Computed values

ScTiSi in P-62m was studied in r2SCAN, where its scandium 3d occupation number per atom equals 1.9, its occupied Sc 3d band center relative to the Fermi level equals -1.47 eV, its titanium 3d occupation number per atom equals 2.9, its occupied Ti 3d band center relative to the Fermi level equals -1.33 eV, its silicon 3p occupation number per atom equals 3.4 and its occupied Si 3p band center relative to the Fermi level equals -2.53 eV.